Computed values

Q: What does r²SCAN give for Cl in Ir at 550 K?
A: The free energy change per solute atom on segregation from the bulk to grain boundaries is -1.973 eV, the segregation energy at the most favourable site is -2.087 eV and the solute-induced volume change ΔV per solute atom is 4.091 Å^3.